DFT results

* orthorhombic As2O5, mobile holes (h⁺): r2SCAN + spin-orbit coupling (remark: The holes are so heavy that they may hop rather than move in bands, which the calculation assumes) Seebeck coefficient (1e+18 cm⁻³ doping, 900 K) 819 μV/K, Seebeck coefficient (1e+19 cm⁻³ doping, 900 K) 621 μV/K, Seebeck coefficient (1e+20 cm⁻³ doping, 900 K) 422 μV/K, Seebeck coefficient (1e+21 cm⁻³ doping, 900 K) 221 μV/K
* CaHfO3 (R-3), mobile holes (h⁺): r2SCAN + spin-orbit coupling Seebeck coefficient (1e+18 cm⁻³ doping, 900 K) 891 μV/K, Seebeck coefficient (1e+19 cm⁻³ doping, 900 K) 693 μV/K, Seebeck coefficient (1e+20 cm⁻³ doping, 900 K) 494 μV/K, Seebeck coefficient (1e+21 cm⁻³ doping, 900 K) 296 μV/K
* olivine LiScGeO4, electron transport: HSE06 + spin-orbit coupling Seebeck coefficient (1e+18 cm⁻³ doping, 900 K) -568 μV/K, Seebeck coefficient (1e+19 cm⁻³ doping, 900 K) -371 μV/K, Seebeck coefficient (1e+20 cm⁻³ doping, 900 K) -186 μV/K, Seebeck coefficient (1e+21 cm⁻³ doping, 900 K) -62 μV/K
* X1-Lu2SiO5, mobile holes (h⁺): r2SCAN + spin-orbit coupling (remark: The holes are so heavy that they may hop rather than move in bands, which the calculation assumes) Seebeck coefficient (1e+18 cm⁻³ doping, 900 K) 820 μV/K, Seebeck coefficient (1e+19 cm⁻³ doping, 900 K) 622 μV/K, Seebeck coefficient (1e+20 cm⁻³ doping, 900 K) 424 μV/K, Seebeck coefficient (1e+21 cm⁻³ doping, 900 K) 225 μV/K
* LiCa2C3H (P4/mbm), mobile holes (h⁺): r2SCAN + spin-orbit coupling Seebeck coefficient (1e+18 cm⁻³ doping, 900 K) 558 μV/K, Seebeck coefficient (1e+19 cm⁻³ doping, 900 K) 362 μV/K, Seebeck coefficient (1e+20 cm⁻³ doping, 900 K) 186 μV/K, Seebeck coefficient (1e+21 cm⁻³ doping, 900 K) 105 μV/K
* K2ZnBr4 (P2_1), mobile holes (h⁺): r2SCAN + spin-orbit coupling Seebeck coefficient (1e+18 cm⁻³ doping, 900 K) 737 μV/K, Seebeck coefficient (1e+19 cm⁻³ doping, 900 K) 539 μV/K, Seebeck coefficient (1e+20 cm⁻³ doping, 900 K) 342 μV/K, Seebeck coefficient (1e+21 cm⁻³ doping, 900 K) 153 μV/K
* Ba2V2O7 (P-1), mobile holes (h⁺): HSE06 + spin-orbit coupling Seebeck coefficient (1e+18 cm⁻³ doping, 900 K) 792 μV/K, Seebeck coefficient (1e+19 cm⁻³ doping, 900 K) 593 μV/K, Seebeck coefficient (1e+20 cm⁻³ doping, 900 K) 395 μV/K, Seebeck coefficient (1e+21 cm⁻³ doping, 900 K) 195 μV/K
* SiO2 (Cmc2_1), electron transport: HSE06 + spin-orbit coupling Seebeck coefficient (1e+18 cm⁻³ doping, 900 K) -562 μV/K, Seebeck coefficient (1e+19 cm⁻³ doping, 900 K) -365 μV/K, Seebeck coefficient (1e+20 cm⁻³ doping, 900 K) -175 μV/K
* wurtzite CdO, mobile holes (h⁺): HSE06 + spin-orbit coupling Seebeck coefficient (1e+18 cm⁻³ doping, 900 K) 718 μV/K, Seebeck coefficient (1e+19 cm⁻³ doping, 900 K) 574 μV/K, Seebeck coefficient (1e+20 cm⁻³ doping, 900 K) 378 μV/K, Seebeck coefficient (1e+21 cm⁻³ doping, 900 K) 195 μV/K
* Cu2CdSnTe2S2 (Fmm2), electrons: HSE06 + spin-orbit coupling Seebeck coefficient (1e+18 cm⁻³ doping, 900 K) -262 μV/K, Seebeck coefficient (1e+19 cm⁻³ doping, 900 K) -281 μV/K, Seebeck coefficient (1e+20 cm⁻³ doping, 900 K) -132 μV/K
* Zn4SeS3 (P-43m), holes: HSE06 + spin-orbit coupling Seebeck coefficient (1e+18 cm⁻³ doping, 900 K) 716 μV/K, Seebeck coefficient (1e+19 cm⁻³ doping, 900 K) 518 μV/K, Seebeck coefficient (1e+20 cm⁻³ doping, 900 K) 324 μV/K, Seebeck coefficient (1e+21 cm⁻³ doping, 900 K) 156 μV/K
* NaBa4CuO4(CO3)2 (I-42m), mobile holes (h⁺): HSE06 + spin-orbit coupling Seebeck coefficient (1e+18 cm⁻³ doping, 900 K) 732 μV/K, Seebeck coefficient (1e+19 cm⁻³ doping, 900 K) 534 μV/K, Seebeck coefficient (1e+20 cm⁻³ doping, 900 K) 336 μV/K, Seebeck coefficient (1e+21 cm⁻³ doping, 900 K) 150 μV/K